Sc₄NbRh₅ (P4/mmm, #123)
functional: r2SCAN meta-GGA
interband ε2 (3 eV): 9.0
interband ε2 (5 eV): 14

ZnGa₃ (P4/mmm, #123)
functional: r2SCAN meta-GGA
interband ε2 (0.5 eV): 96
interband ε2 (0.75 eV): 58
interband ε2 (1 eV): 44
interband ε2 (1.25 eV): 28
interband ε2 (1.5 eV): 20
interband ε2 (2 eV): 16

LaRu4P3 (P4/mmm)
functional: r2SCAN meta-GGA
interband ε2 (0.5 eV): 47
interband ε2 (0.75 eV): 50
interband ε2 (1 eV): 34
interband ε2 (1.25 eV): 21
interband ε2 (1.5 eV): 17
interband ε2 (2 eV): 13

Sr₂CuSbP (Cmc2₁, #36)
functional: r2SCAN+rVV10
interband ε2 (0.5 eV): 17
interband ε2 (0.75 eV): 4.9
interband ε2 (1 eV): 3.5
interband ε2 (1.25 eV): 3.6
interband ε2 (1.5 eV): 7.0
interband ε2 (2 eV): 5.1

Ba₂Cu₃Si₅ (Ibam, #72)
functional: r2SCAN meta-GGA
interband ε2 (0.5 eV): 90
interband ε2 (0.75 eV): 51
interband ε2 (1 eV): 29
interband ε2 (1.25 eV): 19
interband ε2 (1.5 eV): 15
interband ε2 (2 eV): 18

ε-Fe₂N
functional: r2SCAN meta-GGA
interband ε2 (3 eV): 13
interband ε2 (5 eV): 7.2

InGa₄ (I4/mmm, #139)
functional: r2SCAN meta-GGA
interband ε2 (3 eV): 14
interband ε2 (5 eV): 2.3

Y₃Ru₂Zn₄ (C2/m, #12)
functional: r2SCAN meta-GGA
interband ε2 (3 eV): 12
interband ε2 (5 eV): 5.9

Fe2Ni7 (P-31m)
functional: r2SCAN meta-GGA
interband ε2 (3 eV): 13
interband ε2 (5 eV): 5.0

Au₃In₂Sb (Cmcm, #63)
functional: r2SCAN meta-GGA
interband ε2 (3 eV): 8.1
interband ε2 (5 eV): 4.2

YAgSi (Pnma, #62)
functional: r2SCAN meta-GGA
interband ε2 (0.5 eV): 14
interband ε2 (0.75 eV): 14
interband ε2 (1 eV): 19
interband ε2 (1.25 eV): 23
interband ε2 (1.5 eV): 24
interband ε2 (2 eV): 23

FeNi₃B₂ (Fmm2, #42)
functional: r2SCAN meta-GGA
interband ε2 (3 eV): 13
interband ε2 (5 eV): 8.0